DFT results

r²SCAN predicts that Ge on (001)-oriented Si<sub>0.25</sub>Ge<sub>0.75</sub> with P occupying Ge or Si lattice sites at the interface (1.59×10¹⁴/cm²) (remark: the alloy is an ordered stand-in) has a segregation energy (from the interior of Si0.25Ge0.75) of -0.01 eV, a segregation energy (from the interior of Ge) of -0.09 eV and a partition energy (inside Ge less inside Si0.25Ge0.75) of 0.08 eV.

r²SCAN gives Se in place of Si at the interface of C49-TiSi2(021) on Si(110) (1.19×10¹⁴ per cm²) (remark: another sort of site lies lower; the contact is strongly strained; an idealized interface; this method failed its lab check) a segregation energy (from the interior of Si) of -2.16 eV, a segregation energy (from the interior of C49-TiSi2) of -1.48 eV and a partition energy (inside C49-TiSi2 less inside Si) of -0.68 eV.

HSE gives S in place of Si at the interface of TiSi(101) on Si(001) (1.69×10¹⁴ per cm²) (remark: a nearly equal site gives another shift; a lone dopant may differ; an idealized interface; the same calculation in r2SCAN failed its lab check) a segregation energy (from the interior of Si) of -1.95 eV, a segregation energy (from the interior of TiSi) of -0.38 eV, a partition energy (inside TiSi less inside Si) of -1.57 eV and a shift of the electron barrier (doped less clean) of 0.00 eV.

r²SCAN predicts that Ga in place of Si at the interface of Ag(111) on Si(111) (0.65×10¹⁴ per cm²) (remark: another sort of site lies lower; an idealized interface; this method failed its lab check) has a segregation energy (from the interior of Si) of -0.56 eV and a shift of the electron barrier (doped less clean) of -0.01 eV.

r²SCAN predicts that arsenic replacing silicon at the interface between Sc<sub>3</sub>Si<sub>5</sub>(11-20) and Si(001) (1.12×10¹⁴/cm²) (remark: an idealized interface; this method failed its lab check) has a segregation energy (from the interior of Si) of -1.21 eV, a segregation energy (from the interior of Sc3Si5) of -0.41 eV, a partition energy (inside Sc3Si5 less inside Si) of -0.80 eV and a shift of the electron barrier (doped less clean) of 0.04 eV.

r²SCAN gives interfacial Co_Ni in NiSi(010)/Si(001) (1.69×10¹⁴/cm²) (remark: an idealized interface; this method failed its lab check) a segregation energy (from the interior of NiSi) of -0.09 eV and a shift of the electron barrier (doped less clean) of 0.01 eV.

r²SCAN gives substitutional Ge on the Al, Ga or In site at the In<sub>0.5</sub>Al<sub>0.5</sub>As/In<sub>0.5</sub>Ga<sub>0.5</sub>As(001) heterointerface (0.72×10¹⁴/cm²) a segregation energy (from the interior of In0.5Ga0.5As) of 0.03 eV and a segregation energy (from the interior of In0.5Al0.5As) of -0.15 eV.

HSE predicts that Sn_Ga or Sn_In at the In<sub>0.25</sub>Ga<sub>0.75</sub>N/GaN(0001) interface (2.85×10¹⁴/cm²) has a segregation energy (from the interior of GaN) of -0.27 eV, a segregation energy (from the interior of In0.25Ga0.75N) of -0.01 eV and a partition energy (inside In0.25Ga0.75N less inside GaN) of -0.26 eV.

HSE gives B_Ga or B_In at the In<sub>0.25</sub>Ga<sub>0.75</sub>As/GaAs(001) interface (1.56×10¹⁴/cm²) a segregation energy (from the interior of GaAs) of -0.08 eV, a segregation energy (from the interior of In0.25Ga0.75As) of 0.03 eV, a partition energy (inside In0.25Ga0.75As less inside GaAs) of -0.11 eV and a shift of the band offsets (In0.25Ga0.75As less GaAs) of 0.00 eV.

r²SCAN predicts that interfacial F interstitial, Y<sub>3</sub>Si<sub>5</sub>(0001) on Si(111) (1.3×10¹⁴/cm²) (remark: an idealized interface; this method failed its lab check) has a segregation energy (from the interior of Si) of -3.50 eV, a segregation energy (from the interior of Y3Si5) of -1.01 eV, a partition energy (inside Y3Si5 less inside Si) of -2.49 eV and a shift of the electron barrier (doped less clean) of -0.01 eV.

r²SCAN gives GeO<sub>2</sub> on Ge(001) with Sn incorporated on Ge sites at the interface (1.55×10¹⁴/cm²) (remark: an idealized interface; this method failed its lab check) a segregation energy (from the interior of Ge) of -0.08 eV and a potential step from the dopant (rise of GeO2's bands against Ge's) of 0.01 eV.

HSE predicts that Ni_i at the SiO<sub>2</sub>/Si(110) interface (abrupt interface model) (1.59×10¹⁴/cm²) (remark: an idealized interface; this method failed its lab check) has a segregation energy (from the interior of Si) of -0.11 eV and a potential step from the dopant (rise of SiO2's bands against Si's) of -0.02 eV.

r²SCAN gives tin replacing germanium at the interface between NiGe(212) and Ge(001) (1.55×10¹⁴/cm²) (remark: the contact is strongly strained; an idealized interface; this method failed its lab check) a segregation energy (from the interior of Ge) of -0.41 eV, a segregation energy (from the interior of NiGe) of -0.44 eV and a partition energy (inside NiGe less inside Ge) of 0.03 eV.

HSE gives interstitial F at the GaP/Si(001) interface (1.69×10¹⁴/cm²) a segregation energy (from the interior of Si) of -0.35 eV, a segregation energy (from the interior of GaP) of -0.66 eV and a partition energy (inside GaP less inside Si) of 0.31 eV.

HSE predicts that Sb substituting for Si at the C49-TiSi<sub>2</sub>(131)/Si(111) interface (1.3×10¹⁴/cm²) (remark: the reference site may not be converged; an idealized interface; the same calculation in r2SCAN failed its lab check) has a segregation energy (from the interior of Si) of -1.25 eV, a segregation energy (from the interior of C49-TiSi2) of -1.76 eV and a partition energy (inside C49-TiSi2 less inside Si) of 0.51 eV.

r²SCAN gives Ga in place of Si at the interface of TiN(001) on Si(001) (1.35×10¹⁴ per cm²) (remark: an idealized interface; this method failed its lab check) a segregation energy (from the interior of Si) of -1.21 eV and a shift of the electron barrier (doped less clean) of 0.12 eV.